DFT results

Compound; Symmetry; Theory; Maximum spin moment within an atomic sphere [μ_B]
CsNiHfS3; P-1; r²SCAN; 0.82
Li3FeRhO5; P-1; r2SCAN+U; 3.92
Ni3Pt12Zn; P4/mmm; r²SCAN; 1.06
alpha-MnSe; Fm-3m; r²SCAN; 4.37
SrCaV(PO4)2; P-1; r2SCAN+U; 2.23
La4GaGe3; Pmm2; r²SCAN; 0.18
Rb2CdPd3F12; C2/m; r²SCAN; 0.94
Mg2CrWO6; P1; r2SCAN+U; 2.45